Computed values

* sodium lithium cerium sulfide (Na₂LiCe₃S₆) (space group #12): hybrid DFT (HSE06) volume of the conventional unit cell 581.3 Å³, number of formula units Z 2
* Rh₂TeBr₅ (space group #2): r2SCAN+D4 volume of the conventional unit cell (16 atoms) 413.3 Å³, volume per atom 25.83 Å³
* cadmium tin antimonide (CdSnSb₂) (space group #122): DFT (LDA) volume of the conventional unit cell 531.2 Å³, number of formula units Z 4
* W2Mo (space group Fmmm): DFT (r2SCAN) volume of the conventional unit cell 190.5 Å³, number of formula units Z 4
* Ca3LaSe4 (space group Cmmm): PET-OMAD-S (machine-learned potential) volume of the conventional unit cell 413.2 Å³, number of formula units Z 2, volume per atom 25.82 Å³
* Zn3Ag (space group Cmmm): DFT (LDA) volume of the conventional unit cell (8 atoms) 112.7 Å³, volume per atom 14.08 Å³
* scandium palladium bismuth antimonide (Sc₂Pd₁₂BiSb) (space group #139): DFT (r2SCAN) volume of the conventional unit cell (32 atoms) 519.4 Å³
* BaCuScS3 (space group Cmcm): DFT (r2SCAN) volume of the conventional unit cell (Z = 4) 513.4 Å³
* ruthenium silicide (Ru₅Si₃) (space group #193): DFT (r2SCAN) volume of the conventional unit cell (Z = 2) 210.6 Å³
* molybdenum tungsten sulfide (MoWS₆) (space group #103): r2SCAN+D3(BJ) volume of the conventional unit cell 379.6 Å³, number of atoms in the cell 16, volume per atom 23.72 Å³
* GeSi2C2Sn (space group I-4m2): PET-MAD-S 1.6 (machine-learned potential) volume of the conventional unit cell 183.3 Å³, number of formula units Z 2, volume per atom 15.27 Å³
* VFeBi (space group F-43m): DFT (r2SCAN) volume of the conventional unit cell 229.9 Å³, number of atoms in the cell 12